Calculated properties

[DFT (r2SCAN)] Ca2PdCu3Sn4 (P-4m2): electrons per atom (filled shells, Sn 5p) = 3.3, band centre from the Fermi level (filled shells, Sn 5p) = -2.87 eV
[DFT (r2SCAN)] Ba2Cu3O6 (Fmmm): electrons per atom (filled shells, Ba 5p) = 5.9, band centre from the Fermi level (filled shells, Ba 5p) = -12.07 eV, electrons per atom (filled shells, Cu 3d) = 9.1, band centre from the Fermi level (filled shells, Cu 3d) = -4.04 eV, electrons per atom (filled shells, O 2p) = 5.1, band centre from the Fermi level (filled shells, O 2p) = -3.52 eV
[r2SCAN+rVV10] Tl2Mg(CO3)2 (R-3): electrons per atom (filled shells, Tl 6s) = 1.7, band centre from the valence band top (filled shells, Tl 6s) = -3.31 eV, electrons per atom (filled shells, Tl 6p) = 0.7, band centre from the valence band top (filled shells, Tl 6p) = -3.37 eV, electrons per atom (filled shells, C 2p) = 1.4, band centre from the valence band top (filled shells, C 2p) = -6.68 eV
[DFT (r2SCAN)] Ta6NbRu2 (C2/m): electrons per atom (filled shells, Ta 5d) = 4.0, band centre from the Fermi level (filled shells, Ta 5d) = -2.27 eV, electrons per atom (filled shells, Nb 4d) = 4.2, band centre from the Fermi level (filled shells, Nb 4d) = -2.48 eV, electrons per atom (filled shells, Ru 4d) = 7.2, band centre from the Fermi level (filled shells, Ru 4d) = -3.14 eV
[r2SCAN+U] marsturite (NaCaMn3Si5O14(OH)): electrons per atom (filled shells, O 2p) = 5.2, band centre from the valence band top (filled shells, O 2p) = -4.29 eV
[DFT (r2SCAN)] SrNiAuGa2 (P4/nmm): electrons per atom (filled shells, Ni 3d) = 8.9, band centre from the Fermi level (filled shells, Ni 3d) = -1.73 eV, electrons per atom (filled shells, Au 5d) = 9.6, band centre from the Fermi level (filled shells, Au 5d) = -5.11 eV, electrons per atom (filled shells, Ga 4s) = 1.4, band centre from the Fermi level (filled shells, Ga 4s) = -6.39 eV
[DFT (r2SCAN)] Cu8Au4In (Pmm2): electrons per atom (filled shells, In 5p) = 2.4, band centre from the Fermi level (filled shells, In 5p) = -3.55 eV
[r2SCAN+U] Mn3SnO6 (Pc): electrons per atom (filled shells, O 2p) = 5.1, band centre from the valence band top (filled shells, O 2p) = -3.69 eV